Simulation summary

Crystal; Space group; Method; Result
In₃Al₂Sb₃As₂; #8; HSE; "volume of the unit cell 594.5 Å³; number of formula units Z 2; volume per atom 29.73 Å³"
Ba₄As₂Se; #227; r²SCAN+rVV10; unit cell volume (56 atoms) 2531 Å³
CoPtCu₂; #65; GGA-PBE; unit cell volume (8 atoms) 103.4 Å³
IrNiSi₂; #31; GGA-PBE; "unit cell volume 108.5 Å³; number of atoms in the cell 8"
Ac₂SnTe; #141; r²SCAN+rVV10; "cell volume 621.4 Å³; number of atoms in the cell 16"
Pd₅Au; #65; MACE-MPA-0 (machine-learned potential); "conventional cell volume (12 atoms) 191.4 Å³; volume per atom 15.95 Å³"
LaPt₂Si₂; #139; BEEF-vdW; unit cell volume (Z = 2) 186.4 Å³
LuGaSn; #74; PBE+D3(BJ); unit cell volume (12 atoms) 271.7 Å³